[HSE] ordered Hf0.5Zr0.5O2 [Pc], (Ta_Hf–V_Hf) defect complex, atomically ordered alloy (remark: the host may rearrange around Ta_Hf–v_Hf(+1); v_Hf(0) can rearrange into a lower defect; the host may rearrange around v_Hf(0); v_Hf can rearrange into a lower defect): binding energy (positive if they attract) (Ta_Hf(+1) + v_Hf(0) → Ta_Hf–v_Hf(+1)) = 0.33 eV
[r²SCAN] cubic Sc2O3 [Ia-3], Al on Sc's site next to a vacancy of Sc: binding energy (positive if they attract) (Al_Sc(0) + v_Sc(0) → Al_Sc–v_Sc(0)) = 0.42 eV, binding energy (positive if they attract) (Al_Sc(0) + v_Sc(-3) → Al_Sc–v_Sc(-3)) = -0.17 eV
[PBE0] h-boron nitride, (C_B–N_B) defect complex (remark: some electrons of C_B–N_B(-2) may be the host's own; the host may rearrange around N_B(-1)): binding energy (positive if they attract) (C_B(-1) + N_B(-1) → C_B–N_B(-2)) = 1.85 eV
[HSE] monoclinic zirconium oxide [P21/c], (C_O–F_i) defect complex (remark: C_O–F_i(-1) can rearrange into a lower defect; the host may rearrange around C_O–F_i(-1); C_O–F_i can rearrange into a lower defect; F_i can rearrange into a lower defect): binding energy (positive if they attract) (C_O(0) + F_i(-1) → C_O–F_i(-1)) = 1.55 eV
[HSE] alpha-quartz silicon dioxide, (Ga_Si–Ge_Si) defect complex: binding energy (positive if they attract) (between neutral defects) = 0.05 eV
[r²SCAN] gallium(III) nitride, (S_N–S_N) defect complex: binding energy (positive if they attract) (S_N(+1) + S_N(+1) → S_N–S_N(+2)) = -0.50 eV
[HSE] zinc telluride, (N_Te–V_Te) defect complex (remark: N_Te–v_Te can rearrange into a lower defect; v_Te can rearrange into a lower defect): binding energy (positive if they attract) (Fermi level at the valence band's top) = 0.82 eV, binding energy (positive if they attract) (Fermi level at mid-gap) = 0.71 eV, binding energy (positive if they attract) (between neutral defects) = 1.14 eV
[r²SCAN] alpha-aluminium oxide, (V_Al–H_i) defect complex (remark: the host may rearrange around v_Al–H_i(+1); v_Al can rearrange into a lower defect): binding energy (positive if they attract) (v_Al(0) + H_i(+1) → v_Al–H_i(+1)) = 1.83 eV
[PBE0] ferroelectric orthorhombic hafnium dioxide, (Si_Hf–Y_Hf) defect complex: binding energy (positive if they attract) (Si_Hf(+1) + Y_Hf(-1) → Si_Hf–Y_Hf(0)) = 0.43 eV, binding energy (positive if they attract) (Si_Hf(0) + Y_Hf(-1) → Si_Hf–Y_Hf(-1)) = 0.35 eV, binding energy (positive if they attract) (Si_Hf(-2) + Y_Hf(-1) → Si_Hf–Y_Hf(-3)) = -0.08 eV
[HSE] molybdenite (molybdenum(IV) sulfide) [P63/mmc], (Nb_Mo–P_S) defect complex: binding energy (positive if they attract) (Fermi level at mid-gap) = -0.74 eV, binding energy (positive if they attract) (Fermi level at the conduction band's bottom) = -0.74 eV
[r²SCAN] zinc-blende GaAs [F-43m], Cu on Ga's site next to Sn on Ga's site: binding energy (positive if they attract) (Cu_Ga(-1) + Sn_Ga(+1) → Cu_Ga–Sn_Ga(0)) = 0.37 eV, binding energy (positive if they attract) (Cu_Ga(-2) + Sn_Ga(+1) → Cu_Ga–Sn_Ga(-1)) = 0.59 eV
[r²SCAN] diamond cubic Si [Fd-3m], In on Si's site next to P on Si's site: binding energy (positive if they attract) (In_Si(-1) + P_Si(+1) → In_Si–P_Si(0)) = 0.86 eV